1. CsGeI2Br (Cm): r2SCAN+rVV10 m_e* 0.22 m_0
2. tetragonal rubidium hexaiodopalladate(IV) (Rb2PdI6) (I4/m): BLYP (remark: doubtful: the gap is so narrow that the bands may be inverted) m_e* 0.44 m_0
3. orthorhombic copper(I) dicyanamide (CuC2N3) (Pnma), biaxially strained by +2% in the (001) plane, cell otherwise fixed: PBEsol (remark: doubtful) m_e* 0.59 m_0
4. trigonal Cs3KAu2H6 (P-3m1): r2SCAN+rVV10 m_e* 1.60 m_0
5. C5H8N4O4 (Cc): r2SCAN+rVV10 m_e* 4.60 m_0
6. Eu2ScNbO7 (Imma): r2SCAN m_e* 22.00 m_0
7. orthorhombic potassium metaaluminate, +0.8% (001) biaxial strain: LDA m_e* 0.43 m_0
8. monoclinic Si3CS8 (C2): HSE06 m_e* 0.94 m_0